Computed values

- Ba2Sr2Pt3 [C2/m]: r²SCAN quadrupole coupling size (Sr) 17.9 MHz, highest NQR line (Sr) 2.96 MHz
- trigonal BiHg$_{2}$Te$_{4}$ [P$\bar{3}$m1, #164]: r2SCAN+rVV10 density 7.55 g/cm³, energy above competing phases 130 meV/atom, cohesive energy 2.06 eV/atom, states at Fermi level 0.56 per eV per atom
- Ba3Sc(CO3)F7 [Cmcm], holes: r2SCAN with spin–orbit coupling (remark: The holes are so heavy that they may hop rather than move in bands, which the calculation assumes) Seebeck coefficient at 900 K (doping 1e+18 per cm³) 802 μV/K, Seebeck coefficient at 900 K (doping 1e+19 per cm³) 604 μV/K, Seebeck coefficient at 900 K (doping 1e+20 per cm³) 405 μV/K, Seebeck coefficient at 900 K (doping 1e+21 per cm³) 202 μV/K
- triclinic MgPb$_{3}$TeS$_{2}$Se [P1, #1], at 0.5 GPa: GGA-PBEsol volume 26.1 Å³/atom
- monoclinic ordered Cd$_{0.5}$Mg$_{0.5}$S$_{0.5}$Se$_{0.5}$ [Cm, #8]: HSE calculated smallest direct gap 2.642 eV
- LaPdGa [P-6m2]: TPSS formation energy -0.79 eV/atom
- orthorhombic Cr$_{2}$CuN [Pmmn, #59]: r2SCAN-L (remark: doubtful: it includes the strain energy of another functional's geometry) formation energy -0.09 eV/atom
- hexagonal CaIn$_{2}$ [P6$_{3}$/mmc, #194]: r²SCAN absorption of a small sphere in water (400 to 700 nm) 9.6 μm²/μm³, absorption of a small sphere in water (700 to 1350 nm) 1.6 μm²/μm³
- tetragonal Cs$_{4}$Mn$_{2}$PdF$_{12}$ [I4$_{1}$/amd, #141]: r2SCAN+U largest spin moment within a sphere 3.23 μB, best other order less best altermagnet -0.2 meV per magnetic atom
- tetragonal SrSnAs [P4/nmm, #129]: r2SCAN+rVV10 mean Bader basin volume (Sr) 19.8 Å³, mean Bader basin volume (Sn) 31.5 Å³, mean Bader basin volume (As) 38.0 Å³
- triclinic ordered AuBTe$_{0.25}$S$_{0.25}$Se$_{1.5}$ [P1, #1]: PET-OMAD-S (machine-learned potential) (remark: without LO-TO splitting) highest zone-center phonon frequency 650 cm-1
- trigonal Ta$_{3}$B$_{2}$S$_{3}$ [P3m1, #156]: r²SCAN volume 14.8 Å³/atom
- Ba<sub>2</sub>PdS<sub>5</sub>U [Cmc2<sub>1</sub>, #36]: r2SCAN+rVV10 volume 25.5 Å³/atom
- orthorhombic Al$_{3}$BP$_{3}$Sb [Pmm2, #25]: PET-OMat-S (machine-learned potential) shear modulus (Hill average) 41.90 GPa, Young's modulus (Hill average) 107.4 GPa, Poisson's ratio (Hill average) 0.281, Vickers hardness (empirical estimate) 6.326 GPa, longitudinal speed of sound in a polycrystal 6.631 km/s, transverse speed of sound in a polycrystal 3.657 km/s
- tetragonal ScPdSn$_{4}$ [I4/mcm, #140]: r²SCAN field gradient Vzz (Sc) -2.26 ×10²¹ V/m², field gradient's asymmetry (Sc) 0.00, quadrupole coupling size (Sc) 12.0 MHz, highest NQR line (Sc) 2.58 MHz, field gradient Vzz (Pd) -1.36 ×10²¹ V/m², field gradient's asymmetry (Pd) 0.00
- orthorhombic Li$_{2}$SiS$_{3}$ [Cmc2$_{1}$, #36]: GGA-PBEsol lowest optical phonon at the zone centre (negative if imaginary) 85.43 cm⁻¹, mean electronic relative permittivity 4.480, long-wavelength refractive index (mean over directions) 2.117
- orthorhombic Ca$_{4}$BiNTe [Cmcm, #63]: r2SCAN+rVV10 highest phonon frequency 477 cm-1, mean phonon frequency 179 cm-1, Debye temperature of the mean phonon frequency 344 K, widest phonon gap 0 cm-1, zero point energy 33.3 meV/atom, isochoric specific heat at 298 K 0.316 J/(g K)
- CsCl-type LaHg [Pm$\bar{3}$m, #221]: r²SCAN log moment slope with log volume -0.27, hydrostatic bulk modulus 55.6 GPa
- amorphous silicon hafnium lanthanum oxynitride (Hf/(Si+Hf+La) = 0.34, La/(Si+Hf+La) = 0.31, N/(N+O) = 0.29): r2SCAN+rVV10 (remark: a learned potential made the glass) harmonic heat capacity (500 K) 0.405 J/(g K), harmonic heat capacity (600 K) 0.422 J/(g K)
- cubic Ba$_{4}$O$_{3}$ [P$\bar{4}$3m, #215], +3.6% biaxial (111) strain at constant perpendicular cell length: r²SCAN (remark: without LO-TO splitting) highest zone-center phonon frequency 303 cm-1
- monoclinic BaSbTe$_{2}$F [C2/m, #12]: PET-MAD-S 1.6+D3(BJ) (machine-learned potential) volume 30.7 Å³/atom
- rhombohedral YNiCuZn [R3m, #160]: HISS lowest optical phonon at the zone centre (negative if imaginary) 104.1 cm⁻¹
- trigonal TiGeMoO$_{6}$ [P$\bar{3}$1c, #163]: r2SCAN+U bulk over shear modulus 2.87, longitudinal sound speed 7.91 km/s, transverse sound speed 3.86 km/s, mean sound speed 4.34 km/s, Debye temperature 592 K, minimum lattice thermal conductivity 1.8 W/(m K)
- trigonal GaGeO$_{3}$ [P$\bar{3}$1m, #162], N atom occupying an O lattice site: r2SCAN with HSE06 band edges (remark: further charges may be stable) emission width at 300 K (hole capture at charge -1) 0.60 eV
- Co2Ni4Si3 [Amm2]: r²SCAN net magnetic moment 0.00 μB/atom
- tetragonal Sc$_{8}$Ta [I4/mmm, #139]: r²SCAN field gradient Vzz (Ta) 2.39 ×10²¹ V/m², field gradient's asymmetry (Ta) 0.00, quadrupole coupling size (Ta) 184 MHz, highest NQR line (Ta) 39.3 MHz
- tetragonal CaAg$_{5}$In [I$\bar{4}$m2, #119]: r²SCAN unscreened plasma energy of free electrons 5.25 eV, least unscreened plasma energy over polarisations 5.06 eV, lowest plasmon 7.85 eV, plasmonic quality −ε1/ε2 at 633 nm 1.9, sunlight absorbed by an opaque piece 23 %, daylight through a 10 nm film 40 %
- rhombohedral Pb$_{4}$SnS$_{2}$Se$_{3}$ [R$\bar{3}$m, #166], -2% equibiaxial strain in (0001): CHGNet 0.3.0 (machine-learned potential) energy relative to the unstrained cell 1.356 meV/atom, mean in-plane stress, positive in tension -0.377 GPa
- NaAg2TiF7 [Cm]: r²SCAN mean electronic relative permittivity 2.966, long-wavelength refractive index (mean over directions) 1.722
- monoclinic Ba$_{2}$Sb$_{2}$O$_{2}$Se$_{3}$ [C2/m, #12], electron transport: HSE06 with spin–orbit coupling highest power factor over relaxation time (300 K) 19 ×10¹⁰ W/(m K² s), highest power factor over relaxation time (600 K) 31 ×10¹⁰ W/(m K² s), highest power factor over relaxation time (900 K) 38 ×10¹⁰ W/(m K² s)
- orthorhombic CsSmMnSe$_{3}$ [Cmcm, #63]: r2SCAN+rVV10 (remark: 4f levels left out) energy above hull 0.0 meV/atom, density 5.13 g/cm³, net moment without 4f moments 0.00 μB per formula unit
- MoCoSr$_2$O$_6$ [C2/m, no. 12], Mo 3d5/2 XPS peak: r2SCAN+U binding energy from the valence band top 231.31 eV